{"formula": "Y4CuS3 (yttrium copper sulfide)", "sg": "I4/mmm, tetragonal", "xc": "PBEsol with the coupling to phonons", "Sommerfeld coefficient [mJ/(mol K²)]": 18.33}
{"formula": "CoCuSi4 (cobalt copper silicide)", "sg": "R-3m, rhombohedral", "xc": "PBEsol with the coupling to phonons", "Sommerfeld coefficient [mJ/(mol K²)]": 5.50}
{"formula": "Cu2SeS", "sg": "P3m1, trigonal", "xc": "PBEsol with the coupling to phonons", "Sommerfeld coefficient [mJ/(mol K²)]": 10.91}
{"formula": "CaPt3P", "sg": "P4mm", "xc": "PBEsol with the coupling to phonons", "Sommerfeld coefficient [mJ/(mol K²)]": 10.31}
{"formula": "Ac-Hg-In-Ga compound Ac2Hg2InGa5", "sg": "P-4m2, tetragonal", "xc": "PBEsol with the coupling to phonons", "Sommerfeld coefficient [mJ/(mol K²)]": 4.63}
{"formula": "La2TeI2", "sg": "R-3m, rhombohedral", "xc": "PBEsol with the coupling to phonons", "Sommerfeld coefficient [mJ/(mol K²)]": 9.05}
{"formula": "ThRhGe3 (thorium rhodium germanide)", "sg": "I4mm, tetragonal", "xc": "PBEsol with the coupling to phonons", "Sommerfeld coefficient [mJ/(mol K²)]": 4.90}
{"formula": "Na-Au-In compound NaAuIn2", "sg": "Cmcm, orthorhombic", "xc": "PBEsol with the coupling to phonons", "Sommerfeld coefficient [mJ/(mol K²)]": 4.39}
{"formula": "ThSb2", "sg": "P4/nmm", "xc": "PBEsol with the coupling to phonons", "Sommerfeld coefficient [mJ/(mol K²)]": 3.33}
{"formula": "Mg-Pt-Hg compound Mg3Pt2Hg", "sg": "P4/mmm, tetragonal", "xc": "PBEsol with the coupling to phonons", "Sommerfeld coefficient [mJ/(mol K²)]": 4.59}
{"formula": "tungsten monophosphide", "sg": "I4_1md, tetragonal", "xc": "PBEsol with the coupling to phonons", "Sommerfeld coefficient [mJ/(mol K²)]": 4.41}
{"formula": "TiPd3Zn2H (titanium palladium zinc hydride)", "sg": "P4/mmm, tetragonal", "xc": "PBEsol with the coupling to phonons", "Sommerfeld coefficient [mJ/(mol K²)]": 9.17}
{"formula": "SrSn5", "sg": "P6/mmm", "xc": "PBEsol with the coupling to phonons", "Sommerfeld coefficient [mJ/(mol K²)]": 12.32}
{"formula": "SrPtH3 (strontium platinum hydride)", "sg": "I4/mcm, tetragonal", "xc": "PBEsol with the coupling to phonons", "Sommerfeld coefficient [mJ/(mol K²)]": 2.46}
{"formula": "Na-Pt-Ag compound Na2PtAg3", "sg": "R-3m, rhombohedral", "xc": "PBEsol with the coupling to phonons", "Sommerfeld coefficient [mJ/(mol K²)]": 4.28}
{"formula": "Ca2CuH6 (calcium copper hydride)", "sg": "I4/mmm, tetragonal", "xc": "PBEsol with the coupling to phonons", "Sommerfeld coefficient [mJ/(mol K²)]": 3.22}